Compound; Symmetry; Functional; Result
TiW; Cmmm; r2SCAN meta-GGA; "density ρ 12.02 g/cm^3; formation energy with respect to competing phases 68 meV per atom; E_coh 6.31 eV/atom"
Sr3Pd3In8; Immm; r2SCAN meta-GGA; "n(Pd 4d) per atom summed over filled states 9.5; centroid of the occupied Pd 4d PDOS (EF = 0) -2.89 eV; n(In 5s) per atom summed over filled states 1.2; centroid of the occupied In 5s PDOS (EF = 0) -5.73 eV; n(In 5p) per atom summed over filled states 2.3; centroid of the occupied In 5p PDOS (EF = 0) -2.59 eV"